| formula | symmetry | functional | result | observed |
|---|---|---|---|---|
| tetragonal lithium hexafluorosilicate (Li2SiF6) | P42/mnm | DFT (r2SCAN) | energy above hull 0.0 meV/atom; cohesive energy 4.84 eV/atom; density 3.04 g/cm³ | Li2SiF6 (trigonal, P321): density 2.914 g/cm³ (X-ray density) |
| orthorhombic VRuRh4 | Cmmm | DFT (r2SCAN) | states at the Fermi level 0.88 per eV per atom | - |
| BaPdSe2 | Cmcm | r²SCAN+rVV10 | field gradient Vzz (Ba) -10.0 ×10²¹ V/m²; field gradient's asymmetry (Ba) 0.74; quadrupole coupling size (Ba) 57.1 MHz; highest NQR line (Ba) 31.1 MHz; field gradient Vzz (Se) -26.9 ×10²¹ V/m²; field gradient's asymmetry (Se) 0.28 | - |
| Cu2ZnSiSe2S2 | C2 | hybrid DFT (HSE06) | computed least direct gap 2.11 eV; computed band gap with spin-orbit coupling 2.07 eV | - |